Calculated properties

According to MACE-MPA-0 (machine-learned potential), Ti$_{2}$Co$_{3}$Ag$_{2}$ in R3m, rhombohedral has a volume of the conventional unit cell (hexagonal axes, 21 atoms) of 305.6 Å³.